First-principles data

According to BLYP, ordered Mg0.5Cd0.5Te [P-4m2, tetragonal] has a conventional cell volume (8 atoms) of 301.7 Å³.